Calculated properties

Crystal, Space group, Functional, Result
NiAs-type ZrTe, "P63/mmc, hexagonal", MACE-MPA-0 (machine-learned potential), unit cell volume (4 atoms) 96.03 Å³
MoPa3, "Fm-3m, cubic", r2SCAN meta-GGA, unit-cell volume 353.4 Å³; number of atoms in the cell 16; volume per atom 22.09 Å³
AgHf2, "I4/mmm, tetragonal", RPBE, volume of the conventional unit cell 128.1 Å³; number of atoms in the cell 6
InPd3Mg2, "R-3m, rhombohedral", r²SCAN+D3(BJ)-ATM, "cell volume V (hexagonal axes, 18 atoms) 322.6 Å³"
SrEuAsI, "R3m, rhombohedral", PET-OMat-S (machine-learned potential), cell volume V (hexagonal axes) 422.4 Å³; number of formula units Z 3
TaNb5, "C2/m, monoclinic", DFT (PBEsol), conventional cell volume 210.5 Å³; number of formula units Z 2
SnHfSe4, "P2/m, monoclinic", PBE+D3(BJ), unit cell volume 151.0 Å³; number of formula units Z 1
ZrHf3S5Se3, "Pm, monoclinic", PET-OMAD-S+D3(BJ) (machine-learned potential), volume of the unit cell (12 atoms) 253.6 Å³
Pd2Pt2Co, "I4/mmm, tetragonal", DFT (PBEsol), unit cell volume (10 atoms) 140.1 Å³; volume per atom 14.01 Å³
Fe4O6·3H2O, "P1, triclinic", r²SCAN+rVV10, unit cell volume 159.4 Å³; number of formula units Z 1
Zn3LaAs3, "Ama2, orthorhombic", r2SCAN meta-GGA, unit-cell volume 625.8 Å³; number of atoms in the cell 28
Pb7Ge4Si, "P3m1, trigonal", HSE06 hybrid DFT, cell volume V (Z = 1) 396.4 Å³; volume per atom 33.04 Å³